- RaAcCuTe3 in Cmcm: r2SCAN+rVV10 per-atom electron population of the occupied Cu(3d) states 9.8, barycentre of the filled part of the Cu 3d band referenced to the valence band edge E_v -1.61 eV, per-atom electron population of the occupied Ac(6d) states 2.0, per-atom electron population of the occupied Ac(5f) states 0.5, barycentre of the filled part of the Ac 5f band referenced to the valence band edge E_v -2.45 eV, per-atom electron population of the occupied Te(5s) states 1.7
- Sn5Bi in P6/mmm: DFT-r2SCAN per-atom electron population of the occupied Sn(5s) states 1.6, centre of gravity of the occupied Sn 5s states with respect to the Fermi energy -6.85 eV, per-atom electron population of the occupied Sn(5p) states 2.4, centre of gravity of the occupied Sn 5p states with respect to the Fermi energy -3.10 eV, per-atom electron population of the occupied Bi(6s) states 1.8, centre of gravity of the occupied Bi 6s states with respect to the Fermi energy -10.98 eV
- MgPdPt14 in P4/mmm: DFT-r2SCAN per-atom electron population of the occupied Pd(4d) states 9.2, centre of gravity of the occupied Pd 4d states with respect to the Fermi energy -2.93 eV, per-atom electron population of the occupied Pt(5d) states 9.0, centre of gravity of the occupied Pt 5d states with respect to the Fermi energy -3.34 eV
- RbNaCeF6 in P-31c: DFT-r2SCAN per-atom electron population of the occupied Rb(4p) states 6.0, barycentre of the filled part of the Rb 4p band referenced to the valence band edge E_v -6.13 eV, per-atom electron population of the occupied Ce(5d) states 1.2, barycentre of the filled part of the Ce 5d band referenced to the valence band edge E_v -1.62 eV, per-atom electron population of the occupied Ce(4f) states 0.8, barycentre of the filled part of the Ce 4f band referenced to the valence band edge E_v -0.64 eV